half-Heusler ScPdBi was studied in B3LYP, where its calculated bandgap equals 0.83 eV.

Within DFT-HSE06, TlCe2Se6 (Immm) is found to have a maximum magnitude of the atomic-sphere moment μ(Ce) of 0.81 μB and a maximum magnitude of the atomic-sphere moment μ(Se) of 0.11 μB.

LiPtTeO6 (P-31c) was studied in DFT-r2SCAN, where its electronic density of states N(EF) with SO coupling equals 0.54 per eV per atom.

Within HSE06 + spin-orbit coupling, Ba3SrGe2 (Ibam) is found to have a relaxation-time-normalized electrical conductivity of the undoped crystal at 300 K of 0.0094 ×10¹⁸ per Ω m s, a relaxation-time-normalized electrical conductivity of the undoped crystal at 600 K of 0.27 ×10¹⁸ per Ω m s and a relaxation-time-normalized electrical conductivity of the undoped crystal at 900 K of 1.1 ×10¹⁸ per Ω m s.

Within DFT-r2SCAN, TiCoCuNi (F-43m) (remark: doubtful: a missing or small moment may come from starting with too little spin, or none) is found to have an E_form of -0.03 eV atom⁻¹.

FeN4 (P-1) (-2% biaxial strain in the (001) plane) was studied in PET-OMat-S (machine-learned potential), where its lowest zone-center optical phonon frequency (negative if imaginary) equals 364.4 1/cm.

Within DFT-r2SCAN, AlIn3N2PAs (P1) is found to have a maximum phonon frequency at Γ (simulation cell) of 648.6 1/cm and an alloy formation enthalpy from the I-4 parent compounds In4N2PAs and Al4N2PAs of -7.182 meV per atom.

Within DFT-r2SCAN, AuAlBi (P4/nmm) is found to have an electronic density of states N(EF) with SO coupling of 0.36 per eV per atom.